DFT results

Calculations on the potassium magnesium iron fluoride K2MgFeF6 [P4/mmm] with r²SCAN+U yield a total spin moment of 0.00 μB/formula unit. Calculations on the Pr-Ni compound Pr4Ni25 [R-3m] with r2SCAN (remark: 4f moments left out) yield a total spin moment of 10.78 μB/formula unit. Calculations on the nickel copper arsenide NiCuAs2 [P-3m1] with r2SCAN yield a total spin moment of 0.00 μB/formula unit. With r2SCAN, we obtain for the Li-Cu-Ga compound LiCu2Ga [Fm-3m] a total spin moment of 0.00 μB/formula unit. With r2SCAN, we obtain for KV2F6 [Fm-3m] a total spin moment of 5.00 μB/formula unit. Calculations on the rubidium gold selenide RbAu2Se2 [C2/m] with r²SCAN+rVV10 yield a total spin moment of 0.00 μB/formula unit. With r2SCAN, we obtain for the Sc-Ni-Rh-Pt compound Sc4NiRh2Pt [R-3m] a total spin moment of 0.00 μB/formula unit. Calculations on the Mn-Ni-Pt-Pd compound Mn2Ni4PtPd [Pmmm] with HISS (remark: another spin order may be lower) yield a total spin moment of 13.04 μB/formula unit. With r²SCAN+rVV10, we obtain for RbH2N3O9 [P1] a total spin moment of 0.00 μB/formula unit. With r2SCAN, we obtain for pyrochlore Tm2Ge2O7 (remark: 4f moments left out) a total spin moment of 0.00 μB/formula unit. Calculations on the zinc aluminum tin oxide ZnAl2SnO6 [P1] with r²SCAN+rVV10 yield a total spin moment of 0.00 μB/formula unit. Calculations on the Ti-Ru-Ag compound Ti3RuAg4 [P4/mmm] with r2SCAN (remark: another spin order may be lower) yield a total spin moment of 0.69 μB/formula unit. With r2SCAN, we obtain for the Zr-Ir-Pt-Al compound ZrIr3Pt2Al2 [P4/mmm] a total spin moment of 0.00 μB/formula unit. With PBEsol, we obtain for the Ca-Eu-Al compound CaEuAl8 [Cmmm] (remark: another spin order may be lower) a total spin moment of 7.02 μB/formula unit. With PBE, we obtain for the hafnium nickel silicide HfNi6Si6 [P6/mmm] a total spin moment of 0.00 μB/formula unit. With r2SCAN, we obtain for the thallium technetium oxide TlTcO4 [I4_1/a] a total spin moment of 0.00 μB/formula unit.